First-principles data

r²SCAN predicts that YAuGa (Pnma) has an electrons per atom (filled shells, Ga 4p) of 2.6 and a band centre from the Fermi level (filled shells, Ga 4p) of -2.62 eV. r2SCAN+rVV10 predicts that C13H10FNO (P-1) has an electrons per atom (filled shells, N 2p) of 3.8, a band centre from the valence band top (filled shells, N 2p) of -6.01 eV, an electrons per atom (filled shells, F 2p) of 5.3 and a band centre from the valence band top (filled shells, F 2p) of -5.99 eV. r2SCAN+U predicts that trimanganese tellurate (R-3) has an electrons per atom (filled shells, Mn 3d) of 5.2, a band centre from the valence band top (filled shells, Mn 3d) of -2.49 eV, an electrons per atom (filled shells, Te 5s) of 0.7, a band centre from the valence band top (filled shells, Te 5s) of -10.71 eV, an electrons per atom (filled shells, Te 5p) of 1.2 and a band centre from the valence band top (filled shells, Te 5p) of -6.80 eV. r2SCAN+rVV10 predicts that C10H10F2N6O6 (P21/c) has an electrons per atom (filled shells, N 2p) of 3.8, a band centre from the valence band top (filled shells, N 2p) of -5.80 eV, an electrons per atom (filled shells, F 2p) of 5.2 and a band centre from the valence band top (filled shells, F 2p) of -6.21 eV. r²SCAN gives CrPd6Au (P4/mmm) an electrons per atom (filled shells, Cr 3d) of 4.8, a band centre from the Fermi level (filled shells, Cr 3d) of -1.85 eV, an electrons per atom (filled shells, Pd 4d) of 9.3, a band centre from the Fermi level (filled shells, Pd 4d) of -2.55 eV, an electrons per atom (filled shells, Au 5d) of 9.7 and a band centre from the Fermi level (filled shells, Au 5d) of -4.03 eV. r2SCAN+rVV10 gives C10H10ClNO4 (P21/m) an electrons per atom (filled shells, C 2p) of 2.6, a band centre from the valence band top (filled shells, C 2p) of -4.56 eV, an electrons per atom (filled shells, H 1s) of 0.6, a band centre from the valence band top (filled shells, H 1s) of -6.05 eV, an electrons per atom (filled shells, O 2p) of 4.7 and a band centre from the valence band top (filled shells, O 2p) of -3.10 eV. r2SCAN+U predicts that InTiVF6 (C2/c) has an electrons per atom (filled shells, V 3d) of 3.4, a band centre from the valence band top (filled shells, V 3d) of -0.72 eV, an electrons per atom (filled shells, F 2p) of 5.6 and a band centre from the valence band top (filled shells, F 2p) of -6.30 eV. r²SCAN predicts that CaAg3Ga2 (Cmmm) has an electrons per atom (filled shells, Ag 4d) of 9.8, a band centre from the Fermi level (filled shells, Ag 4d) of -5.31 eV, an electrons per atom (filled shells, Ga 4s) of 1.3, a band centre from the Fermi level (filled shells, Ga 4s) of -6.74 eV, an electrons per atom (filled shells, Ga 4p) of 2.8 and a band centre from the Fermi level (filled shells, Ga 4p) of -3.10 eV. r²SCAN predicts that NbRuPd2 (Pmma) has an electrons per atom (filled shells, Nb 4d) of 4.0, a band centre from the Fermi level (filled shells, Nb 4d) of -3.16 eV, an electrons per atom (filled shells, Ru 4d) of 7.3, a band centre from the Fermi level (filled shells, Ru 4d) of -2.69 eV, an electrons per atom (filled shells, Pd 4d) of 9.2 and a band centre from the Fermi level (filled shells, Pd 4d) of -3.35 eV. r2SCAN+rVV10 gives FrNbS4 (C2/c) an electrons per atom (filled shells, Nb 4d) of 3.8, an electrons per atom (filled shells, S 3p) of 4.5 and a band centre from the valence band top (filled shells, S 3p) of -2.45 eV. r²SCAN predicts that Li2Mn2As2H (I4/mmm) has an electrons per atom (filled shells, Mn 3d) of 5.6, a band centre from the Fermi level (filled shells, Mn 3d) of -3.31 eV, an electrons per atom (filled shells, As 4s) of 1.7, a band centre from the Fermi level (filled shells, As 4s) of -11.12 eV, an electrons per atom (filled shells, As 4p) of 4.3 and a band centre from the Fermi level (filled shells, As 4p) of -3.03 eV. r²SCAN predicts that Li2PbCl4 (I-42d) has an electrons per atom (filled shells, Pb 6s) of 2.0, a band centre from the valence band top (filled shells, Pb 6s) of -5.75 eV, an electrons per atom (filled shells, Pb 6p) of 1.2, an electrons per atom (filled shells, Cl 3p) of 5.6 and a band centre from the valence band top (filled shells, Cl 3p) of -1.56 eV. r²SCAN predicts that η-phase Ti4Fe2O has an electrons per atom (filled shells, Ti 3d) of 2.9, a band centre from the Fermi level (filled shells, Ti 3d) of -1.90 eV, an electrons per atom (filled shells, Fe 3d) of 6.8, a band centre from the Fermi level (filled shells, Fe 3d) of -2.35 eV, an electrons per atom (filled shells, O 2p) of 4.9 and a band centre from the Fermi level (filled shells, O 2p) of -7.39 eV. r²SCAN gives Ni12Ga3Ge (P4/mmm) an electrons per atom (filled shells, Ge 4s) of 1.5, a band centre from the Fermi level (filled shells, Ge 4s) of -9.71 eV, an electrons per atom (filled shells, Ge 4p) of 3.0 and a band centre from the Fermi level (filled shells, Ge 4p) of -4.95 eV. r2SCAN+rVV10 predicts that SrCa2ZnN (P4/mmm) has an electrons per atom (filled shells, Zn 3d) of 10, a band centre from the Fermi level (filled shells, Zn 3d) of -7.13 eV, an electrons per atom (filled shells, N 2p) of 4.9 and a band centre from the Fermi level (filled shells, N 2p) of -1.91 eV. r2SCAN+rVV10 gives La3As2Se (Immm) an electrons per atom (filled shells, La 5d) of 2.0, an electrons per atom (filled shells, La 4f) of 0.2, a band centre from the Fermi level (filled shells, La 4f) of -2.26 eV, an electrons per atom (filled shells, As 4s) of 1.5, a band centre from the Fermi level (filled shells, As 4s) of -10.45 eV and an electrons per atom (filled shells, As 4p) of 3.8. r²SCAN predicts that Ba4La2Ti3Nb2O18 (R-3m) has an electrons per atom (filled shells, Ti 3d) of 2.0, a band centre from the valence band top (filled shells, Ti 3d) of -3.00 eV, an electrons per atom (filled shells, Nb 4d) of 2.6, a band centre from the valence band top (filled shells, Nb 4d) of -3.54 eV, an electrons per atom (filled shells, O 2p) of 5.0 and a band centre from the valence band top (filled shells, O 2p) of -2.03 eV. r²SCAN gives Mg4InGa (P4/mmm) an electrons per atom (filled shells, Ga 4p) of 3.9 and a band centre from the Fermi level (filled shells, Ga 4p) of -1.80 eV. r²SCAN predicts that Sc2MgHf (R-3m) has an electrons per atom (filled shells, Sc 3d) of 1.9, a band centre from the Fermi level (filled shells, Sc 3d) of -1.07 eV, an electrons per atom (filled shells, Hf 5d) of 3.1 and a band centre from the Fermi level (filled shells, Hf 5d) of -1.32 eV. r²SCAN gives Ca2Pd6As2P3 (I4/mmm) an electrons per atom (filled shells, P 3p) of 3.8 and a band centre from the Fermi level (filled shells, P 3p) of -4.63 eV. r²SCAN predicts that MoFe4Al3 (P4/mmm) has an electrons per atom (filled shells, Mo 4d) of 5.4, a band centre from the Fermi level (filled shells, Mo 4d) of -2.94 eV, an electrons per atom (filled shells, Fe 3d) of 6.8, a band centre from the Fermi level (filled shells, Fe 3d) of -2.57 eV, an electrons per atom (filled shells, Al 3p) of 2.5 and a band centre from the Fermi level (filled shells, Al 3p) of -3.98 eV. r²SCAN gives Sr2Pt4Zn5 (Fmmm) an electrons per atom (filled shells, Pt 5d) of 9.4, a band centre from the Fermi level (filled shells, Pt 5d) of -3.03 eV, an electrons per atom (filled shells, Zn 3d) of 10 and a band centre from the Fermi level (filled shells, Zn 3d) of -7.37 eV. r²SCAN gives Rh2NiSn (I4/mmm) an electrons per atom (filled shells, Sn 5p) of 2.7 and a band centre from the Fermi level (filled shells, Sn 5p) of -4.34 eV. r²SCAN gives Pd7PtAu4 (P-1) an electrons per atom (filled shells, Pd 4d) of 9.3, a band centre from the Fermi level (filled shells, Pd 4d) of -2.19 eV, an electrons per atom (filled shells, Pt 5d) of 9.0, a band centre from the Fermi level (filled shells, Pt 5d) of -2.66 eV, an electrons per atom (filled shells, Au 5d) of 9.7 and a band centre from the Fermi level (filled shells, Au 5d) of -3.93 eV. r2SCAN+rVV10 gives antimony(V) chloride (P21/c) an electrons per atom (filled shells, Sb 5s) of 1.3, a band centre from the valence band top (filled shells, Sb 5s) of -10.27 eV, an electrons per atom (filled shells, Sb 5p) of 2.2, an electrons per atom (filled shells, Cl 3p) of 5.3 and a band centre from the valence band top (filled shells, Cl 3p) of -1.60 eV. r2SCAN+rVV10 gives C6H5Ag2ClO5S (P21/c) an electrons per atom (filled shells, Ag 4d) of 9.9, a band centre from the valence band top (filled shells, Ag 4d) of -2.30 eV, an electrons per atom (filled shells, H 1s) of 0.5, a band centre from the valence band top (filled shells, H 1s) of -7.09 eV, an electrons per atom (filled shells, C 2p) of 2.6 and a band centre from the valence band top (filled shells, C 2p) of -5.50 eV. r²SCAN gives Tb2RhSi3 (P63/mmc) an electrons per atom (filled shells, Tb 5d) of 2.2, a band centre from the Fermi level (filled shells, Tb 5d) of -2.71 eV, an electrons per atom (filled shells, Rh 4d) of 8.4, a band centre from the Fermi level (filled shells, Rh 4d) of -2.77 eV, an electrons per atom (filled shells, Si 3p) of 2.9 and a band centre from the Fermi level (filled shells, Si 3p) of -3.47 eV. r²SCAN predicts that YMgZn10 (Pmmm) has an electrons per atom (filled shells, Y 4d) of 3.0, a band centre from the Fermi level (filled shells, Y 4d) of -2.11 eV, an electrons per atom (filled shells, Zn 3d) of 10 and a band centre from the Fermi level (filled shells, Zn 3d) of -7.89 eV. r²SCAN gives Li4Ag4Al (I4/mmm) an electrons per atom (filled shells, Ag 4d) of 9.9, a band centre from the Fermi level (filled shells, Ag 4d) of -5.08 eV, an electrons per atom (filled shells, Al 3p) of 3.0 and a band centre from the Fermi level (filled shells, Al 3p) of -2.20 eV. r²SCAN predicts that PtGaO2 (R-3m) has an electrons per atom (filled shells, O 2p) of 4.9 and a band centre from the Fermi level (filled shells, O 2p) of -5.86 eV. r²SCAN predicts that MgZrCu3 (Cmcm) has an electrons per atom (filled shells, Zr 4d) of 3.4, a band centre from the Fermi level (filled shells, Zr 4d) of -2.18 eV, an electrons per atom (filled shells, Cu 3d) of 9.7 and a band centre from the Fermi level (filled shells, Cu 3d) of -3.22 eV. r²SCAN gives NaLi3MnH6 (R-3m) an electrons per atom (filled shells, Mn 3d) of 6.2, a band centre from the valence band top (filled shells, Mn 3d) of -1.22 eV, an electrons per atom (filled shells, H 1s) of 1.4 and a band centre from the valence band top (filled shells, H 1s) of -4.00 eV.